Formula, Space group, Theory, Theoretical fundamental gap including spin–orbit effects [eV]
SrCa2Pd3Pt6, R-3m, DFT (r2SCAN), 0.00
TiTaSe4, C2/m, r²SCAN+rVV10, 0.00